Calculated properties

Q: What does r2SCAN give for Sr$_{2}$NiCu$_{3}$Si$_{2}$ (No. 156)?
A: The shear modulus is 37.1 GPa, the Young's modulus is 95.4 GPa, the Poisson ratio is 0.29, the density is 5.20 g/cm³, the hydrostatic bulk modulus is 70.9 GPa and the universal anisotropy index is 2.9.

Task: estimate the r2SCAN+rVV10 result for a film of cubic sodium (100) on tetragonal tungsten disilicide (001), lattice match 3.
Answer: work of separation 1.54 J/m², shortest distance across 3.02 Å and contact potential -1.89 eV

Q: What does r2SCAN give for Mg$_{3}$Al (No. 139)?
A: The interband ε2 (3 eV) is 4.2 and the interband ε2 (5 eV) is 0.83.

Task: estimate the r2SCAN result for Ni6Ge2B (P-62m).
Answer: unscreened plasma energy of free electrons 4.16 eV, least unscreened plasma energy over polarisations 3.71 eV, lowest plasmon 15.87 eV, sunlight absorbed by an opaque piece 45 %, daylight through a 10 nm film 23 % and width of hyperbolic range 0.00 eV

Task: estimate the r2SCAN with HSE06 band edges result for Pr on the Ba site ($\mathrm{Pr_{Ba}}$) in BaSi$_{7}$N$_{10}$ (No. 7).
Answer: unpaired electrons outside 4f shells (charge +1) 0.00, unpaired electrons outside 4f shells (charge 0) 1, unpaired electrons outside 4f shells (charge -1) 0.00, unpaired electrons outside 4f shells (charge -2) 1 and unpaired electrons outside 4f shells (charge -3) 0.00

Q: What does r2SCAN+rVV10 give for K2NaAlSb2 (Ibam)?
A: The quadrupole coupling size (Na) is 1.87 MHz, the highest NQR line (Na) is 0.943 MHz, the field gradient Vzz (Al) is 0.32 ×10²¹ V/m², the field gradient's asymmetry (Al) is 0.64, the quadrupole coupling size (Al) is 1.14 MHz and the highest NQR line (Al) is 0.320 MHz.

Task: estimate the r2SCAN with HSE06 band edges result for a H interstitial defect ($\mathrm{H_{i}}$) in LiTlNd$_{2}$Mo$_{4}$O$_{16}$ (No. 15) (growth conditions giving the lowest defect formation energy).
Answer: formation energy with Fermi level at valence band top (charge +1) -1.40 eV, formation energy with Fermi level at valence band top (charge 0) 1.15 eV and formation energy with Fermi level at valence band top (charge -1) 4.88 eV

Q: What does r2SCAN+U give for Cr4Ti5Si3O20 (P1) (remark: the magnetic order is undecided)?
A: The largest atomic moment is 2.42 μB, the magnetisation is 0.14 T and the lead of parallel spins over the best other order is -36 meV per magnetic atom.

Q: What does r2SCAN+rVV10 give for CsCePo$_{2}$ (No. 166)?
A: The nearest neighbours (Ce–Po) is 3.29 Å and the nearest neighbours (Cs–Po) is 3.87 Å.

Q: What does rev-vdW-DF2 give for CoCO$_{3}$ (No. 167)?
A: The spin moment of Co is 2.46 μB.

Task: estimate the r2SCAN result for Li$_{2}$ScHfPd$_{2}$In$_{2}$ (No. 115).
Answer: unscreened plasma energy of free electrons 2.67 eV, least unscreened plasma energy over polarisations 2.41 eV, lowest plasmon 0.83 eV, width of clear window above plasmon 0.00 eV, sunlight absorbed by an opaque piece 54 % and daylight through a 10 nm film 26 %

Q: What does HSE06 give for Ag on Mg's site in Ag2MgGeS4 (I-4) (remark: further charges may be stable)?
A: The transition level above valence band (0/-1) is 0.62 eV and the transition level below conduction band (0/-1) is 1.81 eV.

Task: estimate the r2SCAN result for MgPtGa$_{5}$ (No. 123).
Answer: states at Fermi level with spin-orbit coupling 0.32 per eV per atom

Task: estimate the r2SCAN+rVV10 result for K$_{3}$GdCl$_{6}$ (No. 14).
Answer: effective density of valence states at 300 K 2.4e+20 per cm³, distance to the next valence band of its spin 0.00 eV and distance to the valence top of the other spin 0.07 eV

Task: estimate the r2SCAN result for D023-ZrGa$_{3}$ (No. 139).
Answer: rms displacement along one axis at 298 K (Zr) 0.063 Å and rms displacement along one axis at 298 K (Ga) 0.090 Å

Q: What does r2SCAN give for Ba3Cu2F12 (Pnnm)?
A: The energy above hull is 0.0 meV/atom, the cohesive energy is 4.52 eV/atom and the density is 5.21 g/cm³.

Q: What does r2SCAN give for the (211) surface of Tm2Ru3Ge5 (Ibam)?
A: The surface energy is 1.44 J/m².

Task: estimate the r2SCAN with HSE06 band edges result for C on the O site ($\mathrm{C_{O}}$) in SnB$_{4}$O$_{7}$ (No. 31) (4b site (0.22, 0.87, 0.27)) (remark: further charges may be stable).
Answer: zero phonon line (electron capture at charge -1) 2.44 eV, relaxation energy (electron capture at charge -1) 1.52 eV, mean phonon energy (electron capture at charge -1) 75 meV, classical barrier to nonradiative capture (electron capture at charge -1) 0.14 eV, emission peak if radiative (electron capture at charge -1) 0.92 eV and emission width at 300 K (electron capture at charge -1) 0.84 eV

Task: estimate the r2SCAN result for HfZrTa2Si2 (I4mm).
Answer: quadrupole coupling size (Zr) 31.0 MHz, highest NQR line (Zr) 9.29 MHz, field gradient Vzz (Ta) -6.17 ×10²¹ V/m², field gradient's asymmetry (Ta) 0.76, quadrupole coupling size (Ta) 473 MHz and highest NQR line (Ta) 95.1 MHz

Q: What does r2SCAN+U give for RbCoInF$_{6}$ (No. 15)?
A: The volume is 17.3 Å³ per atom.

Task: estimate the r2SCAN result for Ir$_{4}$Ni$_{3}$Ag (No. 115).
Answer: energy of formation 0.17 eV per atom

Task: estimate the r2SCAN result for TiFe$_{4}$Ir (No. 216).
Answer: volume 12.8 Å³ per atom

Task: estimate the RS-DDH result for BeNaAgSiSe$_{4}$ (No. 82) (-0.8% uniaxial deformation along [110]).
Answer: calculated smallest direct gap 2.866 eV

Q: What does HSE06 give for Fe10OF19 (Amm2)?
A: The calculated band gap is 0.96 eV.